Calculated properties

HSE06 predicts that AuGaSe2 in I-42d has a formation energy from the elements of -0.4 eV per atom.
r²SCAN, for the best-conducting or the mean polarisation predicts that Ti3SnN in Pm-3m (remark: above a zero of ε1 at 0.75 eV that is too damped to count) has a lowest plasmon energy (best-conducting or mean polarization) of 16.79 eV.